monolayer lead iodide stacked on monolayer hafnium nitride bromide / r2SCAN+rVV10 / E_bind: 10.36 meV Å⁻² / interlayer spacing: 3.631 Å / interface dipole energy: 0.02 eV
ZrZnO3 (space group Pca21) / r2SCAN / crystal density: 6.02 g cm⁻³ / energy relative to competing phases: 62 meV per atom / energy of cohesion: 5.97 eV atom⁻¹
Zn2HgMgS4 (space group I-42m) / r2SCAN (remark: signs depend on the cell's orientation) / lattice-mediated part of the Pockels coefficient r63: -1.92 pm/V / lattice-mediated part of the Pockels coefficient r41: -1.69 pm/V
Bi4Te3S3 (space group R3m) / AMSET without the carriers' screening of phonons (r2SCAN's bands fitted to HSE06's, with spin-orbit coupling) / relative contribution of polar optical phonons to electron scattering in the pure crystal at 600 K: 84 % / maximum n-type power factor along the best axis at 600 K (AMSET): 3.6 μW/(cm K²) / electrical conductivity σ calculated with AMSET for 10¹⁹ cm⁻³ electron doping at 600 K: 76 S/cm / μn from AMSET at 600 K and 10¹⁹ electrons/cm³: 20 cm²/Vs
Al3V13 (space group Amm2) / r2SCAN / shortest V–V bond length: 2.54 Å / V–Al nearest-neighbor distance: 2.63 Å
ZnZr2Sb (space group P21/m) / r2SCAN / reflectivity at 450 nm: 44 % / reflectivity at 550 nm: 45 % / reflectivity at 633 nm: 45 % / reflectivity at 650 nm: 45 %
Li2SnO6H6 (space group P-31m) / r2SCAN / magnetization M: 0.00 μB/atom
β-Si3N4, substitutional carbon on the nitrogen site next to substitutional titanium on the silicon site (C_{N}–Ti_{Si}) / PBE0 / E(+1/0) - E_VBM: 1.62 eV / acceptor ionization energy (0/-1): 2.00 eV / E(-1/-2) - E_VBM: 5.21 eV
Tl3SCl (space group C2/m) / r2SCAN+rVV10 shifted to the HSE06 gap / calculated E_onset − Eg: 0.98 eV / E_onset (direct absorption, α = 10/μm): 2.03 eV / α_dir(589 nm): 11 per μm / maximum theoretical PV efficiency for a 0.5-micrometer-thick absorber (direct absorption only): 7.3 %
interface of calcium zirconate with KTaxNb1−xO3 (x = 0.75), coherently strained to (001)-oriented SrTiO3 / a dielectric-dependent hybrid+SOC (remark: this method failed a lab check: barrier for electrons) / Ec(KTa0.75Nb0.25O3) - Ec(CaZrO3): -2.539 eV
OsCa3LiO6 (space group R-3c) / LAK / formation energy: -2.57 eV atom⁻¹
As7P5Te12 (space group Cm) / HSE06+D3(BJ) / calculated Eg: 0.00 eV
TiHf7C8 (space group C2/m), substitutional niobium on the hafnium site (Nb_{Hf}) (site 4 of 4), 1 out of 14 / HSE06 / electronic DOS in a window of about ±0.4 eV centered on the Fermi energy: 0.110 states/eV per atom
PdCa2F6 (space group Cmce), T = 600 K / r2SCAN / phonon thermal conductivity in the a direction inside one 100 nm grain: 1.7 W/m-K / grain-interior phonon thermal conductivity parallel to b at 100 nm grain size: 2.0 W/m-K / lattice thermal conductivity along the c axis within a single 100 nm grain: 2.0 W/m-K
amorphous SiO2, Zn on Si's site, mean over sites / HSE06 (remark: this method missed its lab check; a learned potential made the glass; HSE06 spreads holes too much in silica) / vertical charge transition level above the VBM, charge -1 to 0: 1.11 eV / -1 → 0 charge transition level below the conduction band bottom, atoms fixed in the relaxed structure of charge state -1: 6.39 eV / vertical charge transition level above the VBM, charge -1 to -2: 5.98 eV / -1 → -2 charge transition level below the conduction band bottom, atoms fixed in the relaxed structure of charge state -1: 1.51 eV / vertical charge transition level above the VBM, charge -2 to -1: 2.77 eV / -2 → -1 charge transition level below the conduction band bottom, atoms fixed in the relaxed structure of charge state -2: 4.72 eV
Au5AgNb4 (space group P4/mmm) / r2SCAN / real part ε1 of the complex permittivity for 633 nm light: -10 / ε2 at 633 nm: 18